When AgAl5 in Pmmm is calculated with DFT-PBEsol, the cell volume V is 97.75 Å³ and the number of atoms in the cell is 6.
We ran DFT-PBEsol on TbTi2Ga4 in I4/mmm and found that its cell volume (Z = 2) is 240.5 Å³ and its volume per atom is 17.18 Å³.
We ran r2SCAN+rVV10 on monoclinic Mg2Sc2Se5 in C2/m and found that its volume of the unit cell (Z = 4) is 808.6 Å³ and its volume per atom is 22.46 Å³.
We ran DFT-r2SCAN on orthorhombic NbNiB in Cmcm and found that its unit cell volume (12 atoms) is 133.1 Å³.
When monoclinic C8H4N2 in P2_1/c is calculated with rVV10, the unit cell volume (Z = 2) is 306.3 Å³.
We ran DFT-PBEsol on tetragonal TaAlCo4Mo2 in P-4m2 and found that its conventional cell volume is 101.0 Å³, its number of atoms in the cell is 8 and its volume per atom is 12.63 Å³.
We ran DFT-r2SCAN on monoclinic Y5CS5 in C2/m and found that its volume of the unit cell (22 atoms) is 486.6 Å³ and its volume per atom is 22.12 Å³.
We ran PET-OMAD-S (machine-learned potential) on Si7C in I-42m and found that its volume of the conventional unit cell is 272.7 Å³ and its number of formula units Z is 2.